formula; space group; functional; frequency of the highest polar LO mode [cm^-1]
Ag2 Ge1 S2 Se1; Cmc21; r²SCAN; 427
Au1 B1 F5; P4/n; r²SCAN and HSE06; 1129